Computed values

formula	symmetry	theory	result
CeIrGa	P4/nmm	r2SCAN	maximum local magnetic moment 0.97 μ_B; magnetization 0.23 T; absolute DOS spin polarization at E_F 18 %; energy change from FM to the most stable non-FM ordering 0.0 meV per magnetic atom
VO(OH)2	C2/c	r2SCAN+rVV10	maximum local magnetic moment 0.71 μ_B; magnetization 0.00 T; energy change from FM to the most stable non-FM ordering -2 meV per magnetic atom